DFT results

Formula; Space group; Functional; Volume per atom [A^3/atom]
Zn2GeSiAs4; I-42m; DFT (r2SCAN); 22.0
Ta5Mo; P-3m1; SCAN+rVV10; 17.1